compound & space group & method & volume of the conventional unit cell (40 atoms) [Å³] \\
\hline
K5Na3Nb5W3O24 & P1 & r2SCAN & 493.6 \\